First-principles data

r²SCAN gives Ca<sub>4</sub>LuO(BO<sub>3</sub>)<sub>3</sub> (lutetium calcium oxyborate) [Cm, #8] a lattice vibrational entropy at 50 K of 22 J/(mol K), a lattice vibrational entropy at 100 K of 79 J/(mol K), a lattice vibrational entropy at 200 K of 211 J/(mol K), a lattice vibrational entropy at 298 K of 322 J/(mol K), a lattice vibrational entropy at 600 K of 569 J/(mol K) and a lattice vibrational entropy at 1000 K of 778 J/(mol K). r²SCAN+U+rVV10 predicts that C<sub>4</sub>H<sub>6</sub>NiO<sub>6</sub> [P2<sub>1</sub>/c, #14] has a lattice vibrational entropy at 50 K of 14 J/(mol K), a lattice vibrational entropy at 100 K of 49 J/(mol K), a lattice vibrational entropy at 200 K of 126 J/(mol K), a lattice vibrational entropy at 298 K of 190 J/(mol K), a lattice vibrational entropy at 600 K of 352 J/(mol K) and a lattice vibrational entropy at 1000 K of 512 J/(mol K). r²SCAN predicts that TbNiGa<sub>2</sub> intermetallic [Cmcm, #63] has a lattice vibrational entropy at 50 K of 15.2 J/(mol K), a lattice vibrational entropy at 100 K of 50.4 J/(mol K), a lattice vibrational entropy at 200 K of 106.4 J/(mol K), a lattice vibrational entropy at 298 K of 143.6 J/(mol K), a lattice vibrational entropy at 600 K of 211.6 J/(mol K) and a lattice vibrational entropy at 1000 K of 262.0 J/(mol K). r²SCAN+rVV10 predicts that CaI<sub>2</sub> (calcium iodide) [P-3m1, #164] has a lattice vibrational entropy at 50 K of 30.9 J/(mol K), a lattice vibrational entropy at 100 K of 66.6 J/(mol K), a lattice vibrational entropy at 200 K of 112.8 J/(mol K), a lattice vibrational entropy at 298 K of 141.6 J/(mol K), a lattice vibrational entropy at 600 K of 193.2 J/(mol K) and a lattice vibrational entropy at 1000 K of 231.0 J/(mol K). In experiments on it, the standard entropy is 143 J/(mol K) (298 K). r²SCAN predicts that Sr2Ca(BO3)2 [C2/m] has a lattice vibrational entropy at 50 K of 14 J/(mol K), a lattice vibrational entropy at 100 K of 57 J/(mol K), a lattice vibrational entropy at 200 K of 143 J/(mol K), a lattice vibrational entropy at 298 K of 212 J/(mol K), a lattice vibrational entropy at 600 K of 363 J/(mol K) and a lattice vibrational entropy at 1000 K of 492 J/(mol K). r²SCAN+rVV10 predicts that Cd5SeS4 [R3m] has a lattice vibrational entropy at 50 K of 71 J/(mol K), a lattice vibrational entropy at 100 K of 156 J/(mol K), a lattice vibrational entropy at 200 K of 288 J/(mol K), a lattice vibrational entropy at 298 K of 378 J/(mol K), a lattice vibrational entropy at 600 K of 546 J/(mol K) and a lattice vibrational entropy at 1000 K of 672 J/(mol K). r²SCAN+rVV10 gives ScPSe<sub>2</sub>S<sub>2</sub> [P-1, #2] a lattice vibrational entropy at 50 K of 21.0 J/(mol K), a lattice vibrational entropy at 100 K of 60.0 J/(mol K), a lattice vibrational entropy at 200 K of 128.4 J/(mol K), a lattice vibrational entropy at 298 K of 178.2 J/(mol K), a lattice vibrational entropy at 600 K of 275.4 J/(mol K) and a lattice vibrational entropy at 1000 K of 350.4 J/(mol K). r²SCAN+rVV10 gives Ba<sub>4</sub>Ga<sub>2</sub>Te<sub>2</sub>S<sub>5</sub> [P4/mbm, #127] a lattice vibrational entropy at 50 K of 70 J/(mol K), a lattice vibrational entropy at 100 K of 192 J/(mol K), a lattice vibrational entropy at 200 K of 373 J/(mol K), a lattice vibrational entropy at 298 K of 493 J/(mol K), a lattice vibrational entropy at 600 K of 712 J/(mol K) and a lattice vibrational entropy at 1000 K of 876 J/(mol K).